Simulation summary

[PET-OMat-S (machine-learned potential)] Ti2NbC2N (#107): unit cell volume (12 atoms) = 125.9 Å³
[r²SCAN+U] ZnSc2CrO6 (C2/c): unit cell volume (Z = 12) = 1334 Å³
[HSE12+SOC] TiSi (#123): unit cell volume (Z = 1) = 28.37 Å³
[DFT-PBE] alpha-MnTe (P63/mmc): unit cell volume = 92.66 Å³, number of atoms in the cell = 4
[r²SCAN+rVV10] VNi2Sb2 (#122): unit cell volume = 373.2 Å³, number of atoms in the cell = 20
[BEEF-vdW] CrFeCoSi (#216): unit cell volume (Z = 4) = 176.9 Å³
[DFT-PBEsol] PtGe (#194): unit cell volume = 67.77 Å³, number of formula units Z = 2
[r²SCAN+rVV10] Zn2ZrS4 (P3m1): unit cell volume (14 atoms) = 291.8 Å³, volume per atom = 20.84 Å³
[DFT-r2SCAN] YZrRu2 (P4/mmm): unit cell volume (Z = 1) = 73.60 Å³, volume per atom = 18.40 Å³
[r²SCAN+rVV10] Ag4TeSe5 (P-1): unit cell volume = 470.0 Å³, number of formula units Z = 2
[DFT-r2SCAN] LiUHf2N4 (#139): unit cell volume (16 atoms) = 191.8 Å³
[PBEsol+D3] CaF2 (P42/mnm): unit cell volume (6 atoms) = 92.46 Å³, volume per atom = 15.41 Å³
[PET-OMat-S (machine-learned potential)] GeSiO4 (#82): unit cell volume = 191.3 Å³, number of formula units Z = 2, volume per atom = 15.94 Å³
[DFT-r2SCAN] YN2 (#225): unit cell volume (12 atoms) = 167.1 Å³, volume per atom = 13.93 Å³
[DFT-PBEsol] SnSiAs2 (#122): unit cell volume = 370.5 Å³, number of formula units Z = 4, volume per atom = 23.16 Å³
[AM05] Y2PS (P4/mmm): unit cell volume = 84.87 Å³, number of formula units Z = 1, volume per atom = 21.22 Å³
[MACE-MPA-0 (machine-learned potential)] SrAu2Se4 (#88): unit cell volume = 760.9 Å³, number of atoms in the cell = 28, volume per atom = 27.17 Å³
[DFT-r2SCAN] CdIn2SiAs4 (#121): unit cell volume (16 atoms) = 418.6 Å³
[DFT-r2SCAN] CoPd15Se32 (#2): unit cell volume = 1005 Å³, number of formula units Z = 1, volume per atom = 20.93 Å³
[DFT-r2SCAN] FeCo (#166): unit cell volume (hexagonal axes) = 69.42 Å³, number of formula units Z = 3
[DFT (LDA)] In2GaN3 (#156): unit cell volume (6 atoms) = 82.58 Å³
[rSCAN] SiGe (R-3m): unit cell volume (hexagonal axes, 12 atoms) = 257.1 Å³
[DFT (LDA)] Cd3Sn2MgO6 (P4mm): unit cell volume = 184.6 Å³, number of formula units Z = 1
[optB88-vdW] Cu3SbS4 (#215): unit cell volume (Z = 1) = 164.1 Å³